First-principles data

crystal; space group; functional; remark; result
ε-indium monoselenide; -; PET-OMAD-S+D3(BJ) (machine-learned potential); -; "volume of the unit cell 218.6 Å³; number of formula units Z 4"
Ca2La4Sn2CN; I4/mmm; MS0; -; "volume of the unit cell 527.9 Å³; number of formula units Z 2; volume per atom 26.39 Å³"
K3Na3(BO3)2; R-3c; r2SCAN0; -; "conventional cell volume (hexagonal axes) 1217 Å³; number of formula units Z 6"
Y3AsSe2; C2/m; r2SCAN; -; "unit-cell volume 581.5 Å³; number of formula units Z 4"
Mg4TeS3; P-43m; vdW-DF3-opt2; -; "volume of the unit cell 201.4 Å³; number of formula units Z 1"
In2NpF4; P-1; r2SCAN+rVV10; -; "volume of the conventional unit cell (14 atoms) 348.0 Å³; volume per atom 24.86 Å³"
Fe4InGaN2; P-6m2; LDA; doubtful; "unit cell volume 84.58 Å³; number of formula units Z 1"
Li3LaBi2; P-3m1; r2SCAN+rVV10; -; "unit-cell volume 145.4 Å³; number of formula units Z 1; volume per atom 24.24 Å³"
HfTiPd2; P2_1/m; r2SCAN; -; "cell volume 134.2 Å³; number of formula units Z 2; volume per atom 16.77 Å³"
YBi3O6; R3; r2SCAN; -; cell volume (hexagonal axes, 120 atoms) 2047 Å³
HfZrBr4; P2_1/m; r2SCAN+rVV10; -; "cell volume V 307.0 Å³; number of formula units Z 2; volume per atom 25.58 Å³"
NaLiTeO4; I-4; PBEsol+D3(BJ); doubtful: it relaxed to a cell whose proportions differ from the given one's by over 8%; "unit cell volume 216.9 Å³; number of formula units Z 2"
Co3Te2Se2; C2/m; r2SCAN+rVV10; -; "volume of the unit cell 253.0 Å³; number of formula units Z 2"
MgBePb2As4; I-4; r2SCAN+rVV10+SOC; -; "cell volume 411.3 Å³; number of formula units Z 2"
MgSc2Zr; P4/mmm; SevenNet-l3i5 (machine-learned potential); doubtful: it relaxed to a cell whose proportions differ from the given one's by over 8%; "volume of the unit cell 99.20 Å³; number of formula units Z 1"
cubic perovskite CsCdF3; Pm-3m; PET-OMat-S (machine-learned potential); -; "cell volume 94.90 Å³; number of formula units Z 1"
Na4Ni7O16; P-1; r2SCAN+U; -; volume of the conventional unit cell (Z = 1) 293.2 Å³
CuAg8; I4/mmm; MACE-MPA-0 (machine-learned potential); -; "unit cell volume 313.5 Å³; number of formula units Z 2; volume per atom 17.42 Å³"
Sc3As2; R-3m; r2SCAN+D3(BJ)+SOC; -; "cell volume V (hexagonal axes, 15 atoms) 335.5 Å³; volume per atom 22.37 Å³"
KYS2; R-3m; PBEsol; -; unit cell volume (hexagonal axes, 12 atoms) 300.2 Å³
HfCr2N; Cmmm; SevenNet-l3i5 (machine-learned potential); -; "unit-cell volume 100.3 Å³; number of formula units Z 2"
K2Ni5Sn3; I4/mmm; PBE; -; cell volume (20 atoms) 421.2 Å³
ordered PbS0.25Se0.75; C2/m; r2SCAN; -; "cell volume 460.0 Å³; number of atoms in the cell 16; volume per atom 28.75 Å³"
La3FeAl3Si2; P-62m; PET-OMat-S (machine-learned potential); -; "cell volume V 192.6 Å³; number of formula units Z 1"